DFT results

DFT (r2SCAN) gives BiGaCl4 [P-4, No. 81] a cell volume V of 884.4 Å³ and a number of formula units Z of 4.

DFT (r2SCAN) predicts that Y2Pt4ZnAl3 [P-4m2, No. 115] has a unit cell volume of 181.3 Å³ and a number of atoms in the cell of 10.

r2SCAN+rVV10 gives VCu3P2 [P21, No. 4] a volume of the unit cell of 608.6 Å³ and a number of atoms in the cell of 48.

DFT (PBE) predicts that fluorite-type platinum dialuminide [Fm-3m, No. 225] has a cell volume of 210.0 Å³ and a number of formula units Z of 4.

DFT (r2SCAN) predicts that HfSnO4 [P-4m2, No. 115] has a cell volume of 67.48 Å³ and a number of atoms in the cell of 6.

r2SCAN+rVV10 gives CoIn2Te4 [P3m1, No. 156] a volume of the unit cell (7 atoms) of 222.1 Å³.

DFT (r2SCAN) gives Cr2TcAlSi5 [I4mm, No. 107] a volume of the conventional unit cell of 220.0 Å³ and a number of formula units Z of 2.

DFT (r2SCAN) predicts that Sm5Ge3C [P63/mcm] has a unit cell volume of 436.3 Å³ and a number of formula units Z of 2.

DFT (r2SCAN) gives La2Pd4Si3P [P4mm, No. 99] a volume of the unit cell (Z = 1) of 181.2 Å³ and a volume per atom of 18.12 Å³.

HSE06+D3 predicts that antimony oxybromide [P4/nmm, No. 129] has a unit cell volume (Z = 2) of 121.5 Å³.

DFT (r2SCAN) gives Mo3Ge2Si4 [Fmmm] a cell volume V of 501.1 Å³ and a number of formula units Z of 4.

r2SCAN+rVV10 predicts that yttrium(III) bromide [P63/mcm, No. 193] has a volume of the unit cell of 281.1 Å³ and a number of atoms in the cell of 8.

DFT (r2SCAN) predicts that Pd3O4 [Pm-3n, No. 223] has a conventional cell volume of 172.3 Å³, a number of formula units Z of 2 and a volume per atom of 12.31 Å³.

DFT (r2SCAN) gives La2Co3Zn14 [R-3m, No. 166] a unit cell volume (hexagonal axes) of 893.2 Å³ and a number of formula units Z of 3.

HISS+SOC gives Li2NaTa3O9 [P-3m1, No. 164] a cell volume V (15 atoms) of 181.1 Å³.

SevenNet-0 (machine-learned potential) gives Cu3InSn3Bi [Pmm2, No. 25] a cell volume V of 185.9 Å³ and a number of atoms in the cell of 8.

r2SCAN+D3(BJ) gives InAlTe3 [Cmc21, No. 36] a unit cell volume of 648.6 Å³ and a number of atoms in the cell of 20.

r2SCAN+rVV10 predicts that Rb9Sc8O16 [P-6m2] has a unit cell volume (Z = 1) of 505.9 Å³.

r2SCAN+rVV10 predicts that NaMg2GaTe4 [Pc, No. 7] has a volume of the conventional unit cell (Z = 2) of 539.7 Å³ and a volume per atom of 33.73 Å³.

DFT-LDA gives MnS [P63/mmc] a unit cell volume of 53.00 Å³ and a number of formula units Z of 2.

r2SCAN+rVV10 predicts that ZrN [P-62m] has a cell volume of 78.63 Å³ and a number of formula units Z of 3.

PET-OMat-S (machine-learned potential) gives Ag2Al [P4/nmm, No. 129] a volume of the unit cell (6 atoms) of 103.5 Å³.

r2SCAN+rVV10 gives Y2Cu2MgS5 [I4/mmm, No. 139] a cell volume V of 400.2 Å³ and a number of formula units Z of 2.

DFT (r2SCAN) predicts that Rh2CoRu5Ni4 [Cm, No. 8] has a volume of the unit cell (Z = 2) of 300.6 Å³.

DFT (PBEsol) gives RbMoCl6 [R-3m, No. 166] a unit cell volume (hexagonal axes) of 651.9 Å³, a number of formula units Z of 3 and a volume per atom of 27.16 Å³.

DFT-LDA gives Sr2Au [I4/mmm] a cell volume (6 atoms) of 196.4 Å³.

DFT (PBE) predicts that LaNiLi [P-62m] has a unit-cell volume (Z = 3) of 187.1 Å³.

rev-vdW-DF2 predicts that Ti3TeSe2 [C2/m, No. 12] (remark: doubtful: it relaxed to a cell whose proportions differ from the given one's by over 8%) has a unit-cell volume of 477.5 Å³ and a number of atoms in the cell of 24.

DFT (PBEsol) predicts that TlMgSbBr6 [P312, No. 149] has a unit cell volume (9 atoms) of 305.3 Å³.

DFT (r2SCAN) gives Cs2Ba4CuZn4Ge4Si25 [I-4, No. 82] a unit cell volume (Z = 2) of 1733 Å³.

DFT (PBEsol) predicts that Nb3Tl [Pm-3n] has a cell volume (Z = 2) of 146.9 Å³ and a volume per atom of 18.36 Å³.

DFT (PBE) gives B1 potassium hydride a unit cell volume (Z = 4) of 185.1 Å³.